Calculated properties

Formula  Symmetry  System  Functional  Vacuum work function [eV]
Li3Pd2Be13  P-6m2  (11-20) surface  PBEsol  3.82